DFT results

When half-Heusler NiZnSb is calculated with r2SCAN meta-GGA, the calculated density is 8.03 g cm⁻³, the decomposition energy (negative if stable) is -31 meV atom⁻¹, the cohesive energy (E_coh) is 3.13 eV/atom and the density of states at the Fermi level is 0.36 per eV per atom. We ran r2SCAN+rVV10 on ordered GeTe0.25Se0.75 in R-3m and found that its atomic volume is 25.0 Å3/atom.